Computed values

## InNi4Ba in F-43m
DFT-r2SCAN results
volume of the unit cell: 385.0 Å³
number of formula units Z: 4
volume per atom: 16.04 Å³

## NiU2C2 in I4/mmm
DFT-r2SCAN results
volume of the unit cell: 145.8 Å³
number of formula units Z: 2

## Ga6AgPt in P-6m2
DFT-PBEsol results
conventional cell volume: 135.9 Å³
number of formula units Z: 1

## Ga2W2VB4 in Immm
DFT-r2SCAN results
unit-cell volume (Z = 2): 186.3 Å³

## AlRuMg2 in P63/mmc
DFT-r2SCAN results
unit cell volume: 140.2 Å³
number of atoms in the cell: 8

## SrNiAsH2 in P63/mmc
DFT-r2SCAN results
unit-cell volume (Z = 4): 272.8 Å³

## SnFr2Cl4 in I4/mmm
PET-MAD-S 1.6 (machine-learned potential) results
conventional cell volume (14 atoms): 537.5 Å³

## IrFe8 in R-3
DFT-r2SCAN results
unit cell volume (hexagonal axes): 327.2 Å³
number of atoms in the cell: 27
volume per atom: 12.12 Å³

## Al2GaN3 in P3m1
DFT-PBEsol results
volume of the unit cell: 64.66 Å³
number of formula units Z: 1

## LiCdInSe3 in P1
DFT-PBEsol results
unit cell volume: 158.9 Å³
number of formula units Z: 1

## VTl2O2F3 in Cm
DFT-r2SCAN results
unit cell volume (16 atoms): 300.2 Å³

## La3Mg7Sn4 in C2/m
DFT-r2SCAN results
volume of the conventional unit cell (Z = 2): 735.3 Å³

## Fe2Pd5Pt in I4/mmm
EAM (force field) results
unit cell volume: 222.8 Å³
number of atoms in the cell: 16

## cubic TaBiBa2O6
DFT-PBE results
cell volume (40 atoms): 654.4 Å³

## Zn4MgS4Se in Imm2
DFT-HSE06 results
unit-cell volume: 422.3 Å³
number of formula units Z: 2

## VTa3C4 in Cmmm
DFT-PBE results
conventional cell volume (Z = 2): 172.0 Å³
volume per atom: 10.75 Å³

## AlB3P4 in R3m
GFN1-xTB (tight binding) results
volume of the conventional unit cell (hexagonal axes, Z = 3): 341.2 Å³

## Al2CaP2 in R-3m
DFT-r2SCAN results
unit cell volume (hexagonal axes): 320.6 Å³
number of atoms in the cell: 15

## Mn2GeO4 in P212121
PBE+U results
cell volume V (Z = 4): 355.6 Å³

## GaAl3Os2 in C2
vdW-DF3-opt1 results
unit cell volume: 168.3 Å³
number of formula units Z: 2

## CaPtMnSi2 in I-4m2
optB88-vdW results
volume of the conventional unit cell: 166.6 Å³
number of atoms in the cell: 10

## PoSe2 in C2/m
vdW-DF results
unit cell volume: 206.2 Å³
number of formula units Z: 2

## SnAg2Se2 in C2/c
r2SCAN+rVV10 results
unit-cell volume: 489.4 Å³
number of atoms in the cell: 20
volume per atom: 24.47 Å³

## Au2PdCa in P4/mmm
DFT-r2SCAN results
volume of the unit cell (Z = 1): 73.72 Å³

## Mg7Au2In in C2/m
DFT-r2SCAN results
conventional cell volume: 402.6 Å³
number of formula units Z: 2

## AuHf in P4/nmm
DFT-r2SCAN results
cell volume V: 76.76 Å³
number of formula units Z: 2

## Tl2YLaS4 in P2/m
DFT-r2SCAN results
conventional cell volume: 222.7 Å³
number of atoms in the cell: 8

## Ti8C3N4 in C2/m
DFT-r2SCAN results
cell volume V (30 atoms): 310.8 Å³

## AlGa2InAs4 in R3m
PET-MAD-S 1.6 (machine-learned potential) results
unit cell volume (hexagonal axes): 581.4 Å³
number of atoms in the cell: 24

## La7Zr5Os3O28 in R-3m
DFT-r2SCAN results
cell volume (hexagonal axes): 1821 Å³
number of atoms in the cell: 129

## CoSi in Fm-3m
DFT-PBE results
cell volume V: 101.3 Å³
number of formula units Z: 4

## YIn3Sc2N6 in C2/m
DFT-r2SCAN results
conventional cell volume: 301.1 Å³
number of atoms in the cell: 24